Calculated properties

- FeCuLaCaO₆ (space group Pc): r²SCAN+U mean Bader charge (Ca) 1.62 e, mean Bader charge (La) 2.18 e, mean Bader charge (Cu) 1.34 e, mean Bader charge (Fe) 1.95 e, mean Bader charge (O) -1.18 e
- Ca2IrPd3Sn4 (space group P-4m2): r²SCAN mean Bader charge (Ca) 1.45 e, mean Bader charge (Ir) -1.10 e, mean Bader charge (Pd) -0.91 e, mean Bader charge (Sn) 0.23 e
- Sn₂Ag₂Ca (space group I4/mmm): r²SCAN mean Bader charge (Ca) 1.44 e, mean Bader charge (Ag) -0.35 e, mean Bader charge (Sn) -0.37 e
- Rh₃LaP (space group I4mm): r²SCAN mean Bader charge (La) 1.58 e, mean Bader charge (Rh) -0.48 e, mean Bader charge (P) -0.15 e
- L12-ordered Pt₃Co: r²SCAN mean Bader charge (Co) 0.79 e, mean Bader charge (Pt) -0.26 e
- In₃Ir₂Sr (space group Cmcm): r²SCAN mean Bader charge (Sr) 1.36 e, mean Bader charge (Ir) -1.19 e, mean Bader charge (In) 0.34 e
- Ta₂Ba₃O₈ (space group R-3m): r²SCAN mean Bader charge (Ba) 1.64 e, mean Bader charge (Ta) 2.75 e, mean Bader charge (O) -1.30 e
- AgSO3 (space group P21/c): r²SCAN mean Bader charge (Ag) 0.78 e, mean Bader charge (S) 3.27 e, mean Bader charge (O) -1.35 e